Within DFT (r2SCAN), Ca3Ta2O8 (space group C2/c) is found to have a thermal expansion at 300 K (a) of -29.0 ppm/K, a thermal expansion at 300 K (b) of 13.1 ppm/K and a thermal expansion at 300 K (c) of 36.0 ppm/K.
alpha-AgAlO2 was studied in DFT (r2SCAN), where its thermal expansion at 300 K (a) equals 8.8 ppm/K, its thermal expansion at 300 K (b) equals 8.8 ppm/K and its thermal expansion at 300 K (c) equals 4.0 ppm/K.
GaAlP2 (space group R3m, rhombohedral) was studied in DFT (r2SCAN), where its thermal expansion at 300 K (a) equals 4.5 ppm/K, its thermal expansion at 300 K (b) equals 4.5 ppm/K and its thermal expansion at 300 K (c) equals 4.1 ppm/K.
MgZnO2 (space group Pmc21, orthorhombic) was studied in DFT (r2SCAN), where its thermal expansion at 300 K (a) equals 5.5 ppm/K, its thermal expansion at 300 K (b) equals 6.1 ppm/K and its thermal expansion at 300 K (c) equals 2.5 ppm/K.
Within DFT (r2SCAN), MgHgSi2As4 (space group I-4, tetragonal) is found to have a thermal expansion at 300 K (a) of 8.9 ppm/K, a thermal expansion at 300 K (b) of 8.9 ppm/K and a thermal expansion at 300 K (c) of 0.1 ppm/K.
Within DFT (r2SCAN), wurtzite-derived ZnSiN2 is found to have a thermal expansion at 300 K (a) of 3.4 ppm/K, a thermal expansion at 300 K (b) of 6.0 ppm/K and a thermal expansion at 300 K (c) of 3.4 ppm/K.
HfGe2 (space group Cmcm) was studied in DFT (r2SCAN), where its thermal expansion at 300 K (a) equals 12.7 ppm/K, its thermal expansion at 300 K (b) equals 7.3 ppm/K and its thermal expansion at 300 K (c) equals 10.9 ppm/K.